First-principles data

Q: What does DFT (r2SCAN) give for the (11-22) surface of Ti3Mn2Si3 in P63/mcm?
A: The E_vac − E_F is 4.10 eV.

Task: estimate the DFT (r2SCAN) result for a SbTi3(101) slab in I4/mcm (9.3 Å thick).
Answer: E_vac − E_F 3.65 eV

Q: What does DFT (r2SCAN) give for a Cu2F7K3(101) slab in I4/mmm (outermost layer K, subsurface F, K and F)?
A: The E_vac − E_F is 2.83 eV.

Task: estimate the DFT (r2SCAN) result for a (001) thin film of CaF6In (around 13 angstroms thick, outermost fluorine swapped out for chlorine).
Answer: E_vac − E_F 8.72 eV

Task: estimate the hybrid DFT (HSE06) result for the (100) surface of WRu3 in I4/mmm (3.8 Å film).
Answer: E_vac − E_F 4.46 eV

Q: What does r2SCAN+SOC give for a SSc3Se2(001) slab in Immm (17.1 Å thick)?
A: The E_vac − E_F is 3.08 eV.

Task: estimate the hybrid DFT (HSE06) result for the (110) surface of Mg2Sc3Cu in P4/mmm (9.2 Å film).
Answer: E_vac − E_F 3.41 eV

Q: What does DFT (PBEsol) give for a FeMo3(211) slab in Pm-3n?
A: The E_vac − E_F is 4.35 eV.